Calculated properties

| formula | space group | case | theory | remark | result | measured |
|---|---|---|---|---|---|---|
| SnGaAgTe4 | I-4 | p-type carriers | HSE06+SOC | - | peak relaxation-time-normalized power factor at 300 K 5.7 ×10¹⁰ W/(m K² s); peak relaxation-time-normalized power factor at 600 K 19 ×10¹⁰ W/(m K² s); peak relaxation-time-normalized power factor at 900 K 34 ×10¹⁰ W/(m K² s) | - |
| Y3P2Te | P63/mmc | - | r2SCAN+rVV10 | - | wavelength at the reflectance minimum 650 nm; reflectance R(λ_dip) 24 % | - |
| tartaric acid | P2_1 | - | r2SCAN+rVV10 | - | C46 -0.1 GPa | - |
| W3ReMn8 | P3m1 | - | DFT (r2SCAN) | - | index of refraction at 589 nm 2.905; index of refraction at 193 nm 0.994 | - |
| NaScW2O8 | P-3m1 | on the lattice of NaAlW2O8 | DFT (PBEsol) | - | median photon energy of the optical transitions 7.583 eV | - |
| zinc blende cadmium selenide | - | cadmium self-interstitial (Cd_i) | DD-RSH-CAM | further charges may be stable | (2+/+) thermodynamic transition level above the valence band edge 1.96 eV; (2+/+) thermodynamic transition level below the conduction band edge 0.06 eV; (+/0) thermodynamic transition level above the valence band edge 2.00 eV; (+/0) thermodynamic transition level below the conduction band edge 0.01 eV | - |
| FeMnNi2 | Pmmm | - | hybrid DFT (HSE06) | - | calculated energy band gap 0.00 eV | - |
| FeKCl3 | Pnma | 300 K | r2SCAN+U | - | median MFP of heat-carrying phonons 6.9 nm; median vg of heat-carrying phonons 2.0 km s⁻¹; median heat-carrier lifetime 3.3 ps | - |
| arsenic trioxide | Pnn2 | - | HSE06+D3 | - | calculated energy band gap 5.12 eV | As2O3 (monoclinic, P21/c): band gap = 4.0 eV |
| PbSnS3 | Pnma | electrons | HSE06+SOC | - | thermoelectric power at 900 K and a carrier density of 1e+18 cm⁻³ -701 uV/K; thermoelectric power at 900 K and a carrier density of 1e+19 cm⁻³ -503 uV/K; thermoelectric power at 900 K and a carrier density of 1e+20 cm⁻³ -306 uV/K; thermoelectric power at 900 K and a carrier density of 1e+21 cm⁻³ -117 uV/K | - |
| Pbam Y4C5(010) on P63/mmc V2AlC(0001) | - | - | r2SCAN+rVV10 | - | ideal work of separation (W_sep) 4.29 J/m^2; minimum distance across the interface d_min 1.95 Å; work function difference (film minus the substrate) -2.02 eV | - |
| YCrSb3 | Pbcm | - | DFT (r2SCAN) | - | average Bader charge of Y 1.68 e; average Bader charge of Cr 0.66 e; average Bader charge of Sb -0.78 e | - |